formula  symmetry  theory  resistivity times mean free path along worst axis [×10⁻¹⁶ Ω m²]
SrMgPdSn2  I-4m2  DFT (r2SCAN)  19.4
Rb2Pt2Cd  R-3m  r2SCAN+rVV10  65.8